Compound & Symmetry & Functional & Remark & Result \\
\hline
Cs$_{2}$MgSn$_{3}$Se$_{8}$ & No. 19 & r2SCAN+D4 & - & unit-cell volume 1905 Å³; number of atoms in the cell 56; volume per atom 34.01 Å³ \\
MnFe$_{3}$PdNi$_{5}$ & No. 25 & BEEF-vdW & - & cell volume (10 atoms) 121.5 Å³; volume per atom 12.15 Å³ \\
RaRu$_{2}$As$_{2}$ & No. 139 & r²SCAN & - & cell volume V 223.1 Å³; number of formula units Z 2 \\
Ni$_{2}$PtSe$_{6}$ & No. 148 & rVV10 & - & cell volume (hexagonal axes, Z = 3) 537.7 Å³ \\
Pd$_{4}$In$_{3}$ & No. 139 & MACE-MPA-0 (machine-learned potential) & - & unit cell volume (14 atoms) 255.1 Å³; volume per atom 18.22 Å³ \\
Pd$_{2}$LiBi & No. 221 & PBEsol & - & unit cell volume (Z = 4) 266.3 Å³; volume per atom 16.64 Å³ \\
MgCdZn$_{2}$O$_{4}$ & No. 156 & MACE-MPA-0 (machine-learned potential) & - & unit cell volume (8 atoms) 107.2 Å³ \\
Al2GaInSbAs3 & Cm, no. 8 & HSE06 & - & unit cell volume (16 atoms) 412.2 Å³ \\
Sr$_{2}$LaFeO$_{6}$ & No. 225 & r2SCANh & not the ground state & cell volume 562.5 Å³; number of atoms in the cell 40; volume per atom 14.06 Å³ \\
Ge$_{3}$SiTe$_{5}$ & No. 14 & r²SCAN & - & unit cell volume 2333 Å³; number of formula units Z 8; volume per atom 32.40 Å³ \\
Sr$_{2}$TiPbO$_{6}$ & No. 123 & PBEsol & - & volume of the conventional unit cell (10 atoms) 134.3 Å³ \\
RbLiCdTe$_{2}$ & No. 119 & r²SCAN & - & unit-cell volume (10 atoms) 327.2 Å³ \\